{"compound": "Cu2GaSeS2", "space_group": "Cc", "method": "r2SCAN", "E above hull [meV/atom]": 1, "cohesive energy per atom [eV atom⁻¹]": 3.72, "DOS(EF) [per eV per atom]": 0.49, "bare Sommerfeld coefficient [mJ/(mol K²)]": 6.84, "volumetric mass density [g/cm^3]": 4.91}
{"compound": "Ti6PdSe2", "space_group": "P-62m", "method": "r2SCAN", "E above hull [meV/atom]": 76, "cohesive energy per atom [eV atom⁻¹]": 4.83, "DOS(EF) [per eV per atom]": 0.48, "bare Sommerfeld coefficient [mJ/(mol K²)]": 10.08, "volumetric mass density [g/cm^3]": 6.27}
{"compound": "MgZrCoNi", "space_group": "F-43m", "method": "r2SCAN", "E above hull [meV/atom]": 36, "cohesive energy per atom [eV atom⁻¹]": 4.43, "DOS(EF) [per eV per atom]": 0.42, "bare Sommerfeld coefficient [mJ/(mol K²)]": 3.96, "volumetric mass density [g/cm^3]": 6.41}
{"compound": "ZrO2", "space_group": "P42/nmc", "system": "at 10 GPa", "method": "r2SCAN", "S(298.15 K) [J/(mol K)]": 49.59, "experimental value": "ZrO2 (baddeleyite, P21/c) at ambient pressure: standard entropy = 12.12 cal/(mol K) (298.15 K)"}
{"compound": "3R β-CuCNS", "space_group": "R3m", "method": "r2SCAN", "lowest optical phonon frequency at Γ (imaginary shown as negative) [cm-1]": 113.0, "orientation-averaged linear thermal expansion coefficient αL(300 K) [×10⁻⁶ K⁻¹]": 12.17, "CTE perpendicular to c at 300 K [×10⁻⁶ K⁻¹]": 21.68, "linear thermal expansion coefficient parallel to the c axis at 300 K [×10⁻⁶ K⁻¹]": -6.848, "thermodynamic Grüneisen parameter γth at 300 K": 0.865, "isobaric heat capacity at 300 K [J/(mol K)]": 78.28}
{"compound": "HfBeSi", "space_group": "P63/mmc", "method": "r2SCAN", "vibrational entropy S_vib at T = 50 K [J/(mol K)]": 3.9, "vibrational entropy S_vib at T = 100 K [J/(mol K)]": 15.9, "vibrational entropy S_vib at T = 200 K [J/(mol K)]": 41.1, "vibrational entropy S_vib at T = 298 K [J/(mol K)]": 62.1, "vibrational entropy S_vib at T = 600 K [J/(mol K)]": 107.1, "vibrational entropy S_vib at T = 1000 K [J/(mol K)]": 143.4}
{"compound": "LaFeSi2", "space_group": "Cmcm", "method": "r2SCAN", "constant-volume heat capacity (Cv, 50 K) [J/(mol K)]": 20.0, "constant-volume heat capacity (Cv, 100 K) [J/(mol K)]": 51.6, "constant-volume heat capacity (Cv, 200 K) [J/(mol K)]": 80.8, "constant-volume heat capacity (Cv, 298 K) [J/(mol K)]": 90.4, "constant-volume heat capacity (Cv, 600 K) [J/(mol K)]": 97.2, "constant-volume heat capacity (Cv, 1000 K) [J/(mol K)]": 98.8}
{"compound": "Y10NiCd3", "space_group": "P63/mmc", "method": "r2SCAN", "E above hull [meV/atom]": 0.0, "cohesive energy per atom [eV atom⁻¹]": 3.77, "DOS(EF) [per eV per atom]": 0.65, "bare Sommerfeld coefficient [mJ/(mol K²)]": 21.6, "volumetric mass density [g/cm^3]": 5.39}
{"compound": "CaZnP", "space_group": "C2/m", "method": "r2SCAN", "constant-volume heat capacity (Cv, 50 K) [J/(mol K)]": 16.8, "constant-volume heat capacity (Cv, 100 K) [J/(mol K)]": 43.2, "constant-volume heat capacity (Cv, 200 K) [J/(mol K)]": 63.9, "constant-volume heat capacity (Cv, 298 K) [J/(mol K)]": 69.6, "constant-volume heat capacity (Cv, 600 K) [J/(mol K)]": 73.5, "constant-volume heat capacity (Cv, 1000 K) [J/(mol K)]": 74.4}
{"compound": "BiAl2Se4", "space_group": "P4/nnc", "method": "a learned potential, harmonic, on a structure that the potential relaxed and DFT didn't", "upper edge divided by lower edge of the lowest-frequency gap in the phonon spectrum computed with a machine-learning force field (1 without a gap)": 1.39, "MLIP zero-point energy E_ZPE [meV/atom]": 33.9, "S_vib (298 K, MLIP) [J/(mol K)]": 247.8}
{"compound": "CaFe3O(PO4)3", "space_group": "P21/m", "method": "r2SCAN+U", "constant-volume heat capacity (Cv, 50 K) [J/(mol K)]": 44, "constant-volume heat capacity (Cv, 100 K) [J/(mol K)]": 132, "constant-volume heat capacity (Cv, 200 K) [J/(mol K)]": 260, "constant-volume heat capacity (Cv, 298 K) [J/(mol K)]": 334, "constant-volume heat capacity (Cv, 600 K) [J/(mol K)]": 436, "constant-volume heat capacity (Cv, 1000 K) [J/(mol K)]": 472}
{"compound": "NbPtAu", "space_group": "Cmcm", "method": "PBEsol+DMFT", "coefficient of the T-linear term in the electronic heat capacity [mJ/(mol K²)]": 4.635}
{"compound": "CaMgSi", "space_group": "P4/nmm", "method": "r2SCAN", "S(298.15 K) [J/(mol K)]": 83.46}
{"compound": "Ca2La2Rh", "space_group": "P4/mmm", "method": "PBEsol+DMFT", "coefficient of the T-linear term in the electronic heat capacity [mJ/(mol K²)]": 10.310}
{"compound": "CaCuAgSi2", "space_group": "I-4m2", "method": "r2SCAN", "E above hull [meV/atom]": 41, "cohesive energy per atom [eV atom⁻¹]": 3.97, "DOS(EF) [per eV per atom]": 0.26, "bare Sommerfeld coefficient [mJ/(mol K²)]": 3.10, "volumetric mass density [g/cm^3]": 5.05}
{"compound": "ScGaHfO5", "space_group": "Pnma", "method": "PET-MAD, harmonic, on a structure that the potential relaxed and DFT didn't", "upper edge divided by lower edge of the lowest-frequency gap in the phonon spectrum computed with a machine-learning force field (1 without a gap)": 1, "MLIP zero-point energy E_ZPE [meV/atom]": 70.7, "S_vib (298 K, MLIP) [J/(mol K)]": 138.4}
{"compound": "ordered LaGe1.5Si0.5", "space_group": "Pmm2", "method": "r2SCAN", "E above hull [meV/atom]": 64, "cohesive energy per atom [eV atom⁻¹]": 4.72, "DOS(EF) [per eV per atom]": 0.54, "bare Sommerfeld coefficient [mJ/(mol K²)]": 3.81, "volumetric mass density [g/cm^3]": 6.14}
{"compound": "Rh2ZnAl", "space_group": "P4/mmm", "method": "r2SCAN", "E above hull [meV/atom]": 0.0, "cohesive energy per atom [eV atom⁻¹]": 4.85, "DOS(EF) [per eV per atom]": 0.26, "bare Sommerfeld coefficient [mJ/(mol K²)]": 2.44, "volumetric mass density [g/cm^3]": 9.37}
{"compound": "Ca2Sn3O8", "space_group": "P63mc", "method": "r2SCAN", "vibrational entropy S_vib at T = 50 K [J/(mol K)]": 17, "vibrational entropy S_vib at T = 100 K [J/(mol K)]": 60, "vibrational entropy S_vib at T = 200 K [J/(mol K)]": 159, "vibrational entropy S_vib at T = 298 K [J/(mol K)]": 248, "vibrational entropy S_vib at T = 600 K [J/(mol K)]": 445, "vibrational entropy S_vib at T = 1000 K [J/(mol K)]": 603}
{"compound": "Sr3Pd4As4", "space_group": "Immm", "method": "r2SCAN", "E above hull [meV/atom]": 19, "cohesive energy per atom [eV atom⁻¹]": 4.00, "DOS(EF) [per eV per atom]": 0.49, "bare Sommerfeld coefficient [mJ/(mol K²)]": 12.8, "volumetric mass density [g/cm^3]": 6.85}
{"compound": "In3VO6", "space_group": "R-3", "method": "r2SCAN", "E above hull [meV/atom]": 38, "cohesive energy per atom [eV atom⁻¹]": 4.90, "DOS(EF) [per eV per atom]": 0.01, "bare Sommerfeld coefficient [mJ/(mol K²)]": 0.2, "volumetric mass density [g/cm^3]": 6.59}
{"compound": "α-Y2Si2O7", "method": "r2SCAN", "vibrational entropy S_vib at T = 50 K [J/(mol K)]": 10, "vibrational entropy S_vib at T = 100 K [J/(mol K)]": 42, "vibrational entropy S_vib at T = 200 K [J/(mol K)]": 116, "vibrational entropy S_vib at T = 298 K [J/(mol K)]": 182, "vibrational entropy S_vib at T = 600 K [J/(mol K)]": 333, "vibrational entropy S_vib at T = 1000 K [J/(mol K)]": 463}
{"compound": "BaMo2O2(P2O7)2", "space_group": "P21/c", "method": "r2SCAN+U", "constant-volume heat capacity (Cv, 50 K) [J/(mol K)]": 71, "constant-volume heat capacity (Cv, 100 K) [J/(mol K)]": 163, "constant-volume heat capacity (Cv, 200 K) [J/(mol K)]": 292, "constant-volume heat capacity (Cv, 298 K) [J/(mol K)]": 373, "constant-volume heat capacity (Cv, 600 K) [J/(mol K)]": 492, "constant-volume heat capacity (Cv, 1000 K) [J/(mol K)]": 540}
{"compound": "ScZr14Ta", "space_group": "Amm2", "method": "r2SCAN", "E above hull [meV/atom]": 93, "cohesive energy per atom [eV atom⁻¹]": 5.65, "DOS(EF) [per eV per atom]": 1.16, "bare Sommerfeld coefficient [mJ/(mol K²)]": 43.5, "volumetric mass density [g/cm^3]": 6.75, "formation energy per atom including spin-orbit coupling [eV atom⁻¹]": 0.081}